First-principles data

[r2SCAN with HSE06 band edges] ZnP2S6 (space group C2/c): p-type Fermi-level pinning energy relative to the valence band maximum = 0.47 eV, n-type doping limit below the CBM = 1.31 eV